Calculations on MgIn₂SiO₆ (R3̄) with LDA yield a volume of the conventional unit cell (hexagonal axes, 30 atoms) of 297.7 Å³ and a volume per atom of 9.923 Å³. Calculations on WICl₂ (Ama2) with r2SCAN+U yield a volume of the conventional unit cell (32 atoms) of 909.8 Å³. Calculations on BaLaMnS₄ (Cmcm) with r2SCAN yield a volume of the conventional unit cell (28 atoms) of 664.2 Å³. With rVV10, we obtain for Sn₂Se₃ (tin sesquiselenide) (R3̄m) a volume of the conventional unit cell (hexagonal axes) of 407.2 Å³ and a number of formula units Z of 3. With HSE06+D3(BJ), we obtain for Sn₃SiS₄Te₄ (P1) a volume of the conventional unit cell of 355.3 Å³, a number of formula units Z of 1 and a volume per atom of 29.61 Å³. With LDA, we obtain for Cu₅In (Pmm2) a volume of the conventional unit cell (Z = 2) of 151.9 Å³. Calculations on MgSO4 (Cmcm) with r2SCAN yield a volume of the conventional unit cell of 261.7 Å³, a number of atoms in the cell of 24 and a volume per atom of 10.90 Å³. With r2SCAN-L, we obtain for MnGe (manganese monogermanide) (Pm3̄m) a volume of the conventional unit cell of 25.07 Å³ and a number of atoms in the cell of 2.